According to r²SCAN, TmBS$_{3}$ (space group P6$_{3}$/m) has a unit-cell volume of 218.3 Å³, a number of atoms in the cell of 10 and a volume per atom of 21.83 Å³.
According to GGA-PBEsol, HfNb$_{8}$C$_{8}$ (space group P-31m) has a unit-cell volume (Z = 1) of 199.8 Å³.
According to optPBE-vdW, ZrPt$_{4}$Se$_{8}$Te$_{2}$ (space group P3m1) has a unit-cell volume of 361.6 Å³ and a number of atoms in the cell of 15.
At the PET-OMat-S (machine-learned potential) level, AuInSn (space group C2/m) shows a unit-cell volume (Z = 4) of 308.2 Å³ and a volume per atom of 25.68 Å³.
At the LDA level, SiC (space group P3m1) shows a unit-cell volume (10 atoms) of 102.2 Å³.
According to LDA, CdYAsSe (space group R3m) has a unit-cell volume (hexagonal axes) of 354.0 Å³ and a number of formula units Z of 3.
At the r2SCAN+U level, CoFe2(PO4)3 (space group R-3c) shows a unit-cell volume (hexagonal axes) of 1273 Å³ and a number of atoms in the cell of 108.
According to PET-OMat-S (machine-learned potential), B$_{7}$NSb$_{6}$ (space group I-4m2) has a unit-cell volume of 461.0 Å³, a number of formula units Z of 2 and a volume per atom of 16.46 Å³.
At the GGA-PBE level, PtAs2 (space group Pa-3) shows a unit-cell volume of 222.5 Å³ and a number of formula units Z of 4.
According to vdW-DF-cx, ZnPtF6 (space group R-3) has a unit-cell volume (hexagonal axes, Z = 3) of 295.6 Å³ and a volume per atom of 12.32 Å³.
According to HSE06, Zn$_{3}$S$_{2}$Se (space group Imm2) has a unit-cell volume (12 atoms) of 251.7 Å³.
According to r²SCAN, HfZrC (space group Imma) has a unit-cell volume of 406.8 Å³ and a number of atoms in the cell of 24.
At the r2SCAN+SOC level, MgZnLa$_{2}$Sn$_{2}$ (space group Immm) shows a unit-cell volume (12 atoms) of 331.7 Å³ and a volume per atom of 27.65 Å³.
At the GGA-PBEsol level, CoPtSn4 (space group P4/mmm) shows a unit-cell volume of 124.1 Å³ and a number of formula units Z of 1.
According to B3LYP, LiCu$_{15}$InB$_{15}$S$_{32}$ (space group P1) has a unit-cell volume of 975.4 Å³, a number of atoms in the cell of 64 and a volume per atom of 15.24 Å³.
According to PBEsol+D3(BJ), KBaAs (space group F-43m) has a unit-cell volume of 437.5 Å³ and a number of formula units Z of 4.